Computed values

According to HSE06+D3, SnPb4TeS4 in R3m has a unit-cell volume (hexagonal axes) of 787.8 Å³, a number of formula units Z of 3 and a volume per atom of 26.26 Å³.